With B3LYP, we obtain for NaLa2InTe4 [P2/m] a Debye characteristic temperature from elastic data of 165.7 K.
Calculations on Ta3HfCN3 [Amm2] with GGA-PBEsol yield a Debye characteristic temperature from elastic data of 508.6 K.
Calculations on Ga2TiZn [P4/mmm] with GGA-PBEsol yield a Debye characteristic temperature from elastic data of 436.6 K.
Calculations on SrCaMgAs2 [Cmc21] with PET-OMat-S+D3(BJ) (machine-learned potential) yield a Debye characteristic temperature from elastic data of 315.8 K.
Calculations on ordered In0.125Sc0.125Al0.75N [P3m1] with GGA-PBEsol yield a Debye characteristic temperature from elastic data of 666.6 K.
Calculations on TaNiSi2 [Cmcm] with GGA-PBEsol (remark: doubtful: it relaxed to a cell whose proportions differ from the given one's by over 8%) yield a Debye characteristic temperature from elastic data of 366.1 K.
Calculations on WZr2Si6 [C222] with GGA-PBEsol yield a Debye characteristic temperature from elastic data of 583.4 K.
Calculations on AlGaPdRu [F-43m] with GGA-PBEsol yield a Debye characteristic temperature from elastic data of 391.2 K.
With MACE-MPA-0 (machine-learned potential), we obtain for Pd2NiFe2Mn2 [I4mm] a Debye characteristic temperature from elastic data of 340.3 K.
With HSE, we obtain for PdPt2Y [P4/mmm] a Debye characteristic temperature from elastic data of 293.2 K.
Calculations on AlAu2Mg [P4/mmm] with GGA-PBEsol yield a Debye characteristic temperature from elastic data of 220.9 K.
With PET-MAD-S 1.6 (machine-learned potential), we obtain for zinc metatitanate [Cmc2_1] a Debye characteristic temperature from elastic data of 578.5 K.
Calculations on SnFeLaBaO6 [Pc] with r²SCAN (remark: not the ground state) yield a Debye characteristic temperature from elastic data of 467.8 K.
Calculations on AlB3P3As [Pm] with GGA-PBEsol yield a Debye characteristic temperature from elastic data of 729.8 K.
With GGA-PBEsol, we obtain for BaSBr [Immm] a Debye characteristic temperature from elastic data of 139.2 K.
With GGA-PBEsol, we obtain for SrLiAs [P4/nmm] a Debye characteristic temperature from elastic data of 316.6 K.